First-principles data

We ran DFT (r2SCAN) on K<sub>5</sub>Eu<sub>2</sub>Si<sub>4</sub>O<sub>13</sub>F [P2<sub>1</sub>/m, #11] and found that its n-type DOS effective mass is 8.7 mₑ, its conduction-band effective DOS at 300 K is 6.5e+20 cm^-3, its E(next same-spin CB) − E(lowest CB) is 0.00 eV, its energy of the opposite-spin conduction band minimum above the CBM is 3.78 eV, its hole effective mass m<sub>p</sub>* is 35 mₑ and its m<sub>h</sub>* (DOS) is 8.2 mₑ.
When Nd<sub>3</sub>WO<sub>6</sub>(BO<sub>3</sub>) [P6<sub>3</sub>, #173] (temp. 600 K) is calculated with DFT (r2SCAN), the lattice contribution to the thermal conductivity is 1.6 W/(m·K), the lattice thermal conductivity κ<sub>pure</sub> of isotopically pure material is 1.7 W/(m·K), the polycrystalline lattice thermal conductivity (100 nm grain size) is 1.4 W/(m·K), the thermal diffusivity due to phonons is 0.56 mm²/s, the heat capacity at constant volume (C<sub>v</sub>) is 2.88 MJ/(m³ K) and the heat-capacity-weighted phonon–phonon linewidth in per cent of frequency is 5.2.
We ran r2SCAN+rVV10 on BaAuScTe2Se [Cmcm] and found that its average Bader volume of Ba is 26.9 Å3, its average Bader volume of Au is 24.2 Å3, its average Bader volume of Sc is 12.0 Å3, its average Bader volume of Te is 38.2 Å3 and its average Bader volume of Se is 29.1 Å3.
We ran DFT (r2SCAN) on GaAl<sub>2</sub>N<sub>2</sub>Sb [P2<sub>1</sub>, #4] (remark: without LO-TO splitting) and found that its highest-frequency Γ mode without LO–TO splitting is 659 1/cm.
We ran PET-OMAD-S+D3(BJ) (machine-learned potential) on MgZnS<sub>2</sub> [P-4m2, #115] and found that its κ<sub>l</sub>,avg (300 K) is 15.14 W/(m·K), its lattice contribution to the thermal conductivity normal to the c axis at 300 K is 16.38 W/(m·K), its κ<sub>L</sub> along the c axis at 300 K is 12.65 W/(m·K) and its average lattice thermal conductivity of the isotopically pure crystal at 300 K is 15.68 W/(m·K).
We ran SG4 on InSbO3 [R3m] (at 1.5 GPa) and found that its minimum optical phonon frequency ω<sub>min</sub> at the Γ point (imaginary modes negative) is 122.2 1/cm, its orientationally averaged electronic relative permittivity ε<sub>r</sub>,∞ is 4.508, its static refractive index n(0) averaged over directions is 2.123 and its birefringence Δn (n<sub>e</sub> − n<sub>o</sub>) is -0.083.
When RbScGeS<sub>4</sub> [P2<sub>1</sub>/m, #11] is calculated with r2SCAN+rVV10, the distance to the convex hull is 39 meV/atom, the E<sub>coh</sub> per atom is 4.40 eV/atom and the crystallographic density D<sub>x</sub> is 3.19 g cm⁻³.
We ran hybrid DFT (HSE06) on a Cl interstitial defect in amorphous Sc<sub>2</sub>O<sub>3</sub> (site-averaged) (remark: this method missed its lab check; a learned potential made the glass; only 1 of 6 sites gave a value) and found that its vertical CTL (0 → +1) vs. VBM is -0.26 eV and its energy separation from the vertical 0 → +1 level up to the conduction band edge is 5.92 eV.